DFT results

Within r²SCAN+U, monoclinic NpPaCr2O8 [C2, no. 5] is found to have a Np local moment of 1.80 Bohr magnetons. Within DFT (r2SCAN), rhombohedral Ag6YF12 [R-3, no. 148] is found to have an Ag local moment of 0.32 Bohr magnetons. monoclinic Al3AcEuO7 [P2_1, no. 4] was studied in DFT (r2SCAN), where its Eu local moment equals 6.74 Bohr magnetons. Within DFT (r2SCAN), tetragonal HfEuLi2F8 [I-4, no. 82] is found to have a Eu local moment of 6.74 Bohr magnetons.